First-principles data

## zinc blende gallium phosphide (F-43m)
PET-OMAD-S (machine-learned potential) results
conventional cell volume (Z = 4): 160.8 Å³

## Nb2SeS (P-6m2)
DFT-PBE results
unit cell volume (4 atoms): 67.76 Å³

## Sc3Ti3C5 (Cm)
DFT-PBEsol results
unit cell volume: 270.2 Å³
number of formula units Z: 2

## gadolinium nickel silicide (GdNi<sub>4</sub>Si<sub>2</sub>) (P4<sub>2</sub>/mnm)
PBE+U results
unit cell volume (14 atoms): 191.0 Å³

## indium gallium phosphide (In<sub>3</sub>GaP<sub>4</sub>) (P-43m)
PET-OMat-S (machine-learned potential) results
unit cell volume: 199.7 Å³
number of formula units Z: 1
volume per atom: 24.96 Å³

## cadmium cyanamide (R-3m)
AM05 results
conventional cell volume (hexagonal axes): 158.9 Å³
number of formula units Z: 3
volume per atom: 13.24 Å³

## NaAsCO (R-3)
DFT-PBEsol results
remark: doubtful: two programs disagree under PBEsol
cell volume (hexagonal axes, 72 atoms): 1319 Å³

## scandium oxide (C2/m)
DFT-r2SCAN results
unit cell volume: 240.5 Å³
number of atoms in the cell: 20

## ordered GeZr<sub>0.5</sub>Ti<sub>0.5</sub>O<sub>3</sub> (Pmm2)
MACE-MPA-0 (machine-learned potential) results
remark: doubtful: it relaxed to a cell whose proportions differ from the given one's by over 8%
unit cell volume: 138.2 Å³
number of atoms in the cell: 10

## TiSiC<sub>2</sub> (R3m)
DFT-PBEsol results
unit cell volume (hexagonal axes, 12 atoms): 138.9 Å³

## L11 PtCu (R-3m)
revPBE results
volume of the unit cell (hexagonal axes): 85.50 Å³
number of formula units Z: 3

## Sc6IrTeSe (P-62c)
DFT-r2SCAN results
unit cell volume: 382.2 Å³
number of formula units Z: 2

## LuAuOSe (Cmme)
MACE-MPA-0 (machine-learned potential) results
volume of the conventional unit cell: 294.7 Å³
number of atoms in the cell: 16
volume per atom: 18.42 Å³

## PuSn<sub>3</sub> intermetallic (Pm-3m)
MACE-MPA-0 (machine-learned potential) results
remark: not the ground state
conventional cell volume (4 atoms): 102.2 Å³

## SAt<sub>2</sub>O<sub>6</sub> (C2/c)
r2SCAN+rVV10 results
cell volume: 600.8 Å³
number of atoms in the cell: 36
volume per atom: 16.69 Å³

## lanthanum nickel antimonide (La<sub>2</sub>NiSb) (Pnma)
DFT-r2SCAN results
unit cell volume: 446.0 Å³
number of atoms in the cell: 16
volume per atom: 27.87 Å³

## YAg<sub>2</sub>Zn<sub>3</sub> intermetallic (P6/mmm)
DFT-r2SCAN results
unit cell volume: 107.5 Å³
number of atoms in the cell: 6
volume per atom: 17.91 Å³

## KGdF4 (Pnma)
PBE+U results
volume of the unit cell: 360.7 Å³
number of atoms in the cell: 24

## CdMnSSe (R3m)
SevenNet-0 (machine-learned potential) results
conventional cell volume (hexagonal axes, Z = 3): 248.4 Å³

## rock-salt ThN (Fm-3m)
DFT-r2SCAN results
unit cell volume: 138.2 Å³
number of atoms in the cell: 8

## Tl2O (R-3m)
PBE0 results
cell volume (hexagonal axes): 432.9 Å³
number of atoms in the cell: 18

## MgPb3Se4 (Pm-3m)
PET-OMAD-S (machine-learned potential) results
conventional cell volume: 214.5 Å³
number of formula units Z: 1

## PdAu<sub>2</sub>In<sub>2</sub> intermetallic (P-3m1)
PET-OMat-S (machine-learned potential) results
unit cell volume (Z = 1): 106.3 Å³

## Ba2AuP (R-3m)
MACE-MPA-0 (machine-learned potential) results
cell volume (hexagonal axes, 12 atoms): 451.2 Å³
volume per atom: 37.60 Å³